First-principles data

PbMg15Sb8N24 (P1) by r2SCANh => volume of the unit cell 659.0 Å³, number of formula units Z 1
BaLi₂Se₂ (P3̄m1) by PBEsol => volume of the unit cell (Z = 1) 124.1 Å³
Hf₆OSn₂ (P4/mnc) by r2SCAN => volume of the unit cell 347.8 Å³, number of atoms in the cell 18
HfMg₆O₈ (Fm3̄m) by PET-OMat-S (machine-learned potential) => volume of the unit cell 648.0 Å³, number of formula units Z 4
CaCl₄Cu₂ (P4̄2m) by PET-OMAD-S (machine-learned potential) => volume of the unit cell (7 atoms) 167.9 Å³
Mo₃S₈W (P6̄m2) by PET-OMAD-S+D3(BJ) (machine-learned potential) => volume of the unit cell 196.1 Å³, number of formula units Z 1, volume per atom 16.34 Å³
Ca2PtPd (Fm-3m) by LDA => volume of the unit cell 315.1 Å³, number of formula units Z 4
As₁₃Ga₁₂Tl (R3) by r2SCAN => volume of the unit cell (hexagonal axes) 1814 Å³, number of formula units Z 3
scheelite-type silver(I) perrhenate by PBEsol => volume of the unit cell (24 atoms) 322.9 Å³, volume per atom 13.45 Å³
B1 cerium monophosphide by r2SCAN+rVV10 => volume of the unit cell (8 atoms) 204.9 Å³
ScSiTe₃ (R3̄) by r2SCAN => volume of the unit cell (hexagonal axes) 962.7 Å³, number of formula units Z 6
calcium carbodiimide (CaCN₂) (R3̄m) by optB88-vdW => volume of the unit cell (hexagonal axes, 12 atoms) 173.6 Å³
Ga₂NP (R3m) by PET-OMat-S (machine-learned potential) => volume of the unit cell (hexagonal axes) 386.0 Å³, number of formula units Z 6
AgO₅PRu (Pnma) by r2SCAN+rVV10 => volume of the unit cell 379.8 Å³, number of formula units Z 4
C₂NbTaW (P2/m) by HSE12s => volume of the unit cell 121.7 Å³, number of formula units Z 2
scandium(II) chloride (ScCl₂) (P6₃/mmc) by r2SCAN+D4 => volume of the unit cell (Z = 2) 134.6 Å³
BaKRbSr₅ (Amm2) by PET-OMat-S (machine-learned potential) => volume of the unit cell (16 atoms) 975.9 Å³
Hf2N (Pnnm) by PBEsol => volume of the unit cell 90.21 Å³, number of formula units Z 2
C₃MoNbTa (I4mm) by PBEsol => volume of the unit cell 128.6 Å³, number of formula units Z 2
N₈Si₅Sn (Pm) by PET-OMat-S+D3(BJ) (machine-learned potential) => volume of the unit cell 158.1 Å³, number of formula units Z 1
Nb2Ni5Al (Pmmm) by PET-OMat-S (machine-learned potential) (remark: doubtful: it relaxed to a cell whose proportions differ from the given one's by over 8%) => volume of the unit cell 104.5 Å³, number of atoms in the cell 8
BGaO₄Sn (Pbcn) by r2SCAN+rVV10 => volume of the unit cell 651.8 Å³, number of formula units Z 8, volume per atom 11.64 Å³
PtGa (Pm-3m) by HSE06 => volume of the unit cell (2 atoms) 29.71 Å³
Mg2Rh2P (P4/mbm) by PET-OMat-S (machine-learned potential) => volume of the unit cell (Z = 2) 161.7 Å³, volume per atom 16.17 Å³
KAl2Ge (P4/nmm) by r2SCAN => volume of the unit cell (Z = 4) 367.7 Å³
Ba₂Cu₄Zn₅ (C2/m) by r2SCAN => volume of the unit cell 445.5 Å³, number of formula units Z 2, volume per atom 20.25 Å³
L10 MnGa (P4/mmm) by PET-OMat-S (machine-learned potential) => volume of the unit cell (Z = 1) 26.95 Å³, volume per atom 13.47 Å³
strontium hydride bromide (SrHBr) (P4/nmm) by r2SCAN => volume of the unit cell 131.0 Å³, number of formula units Z 2
Br₈CdLi₂Na₄ (I4/mmm) by SevenNet-l3i5+D3(BJ) (machine-learned potential) => volume of the unit cell 761.4 Å³, number of formula units Z 2
La₂OTe₂ (Ibam) by r2SCAN => volume of the unit cell 570.0 Å³, number of formula units Z 4
AgCd₂InS₄ (Cm) by PBEsol => volume of the unit cell (Z = 2) 389.6 Å³, volume per atom 24.35 Å³
Pt₃Ti (Pmmn) by r2SCAN => volume of the unit cell (8 atoms) 121.2 Å³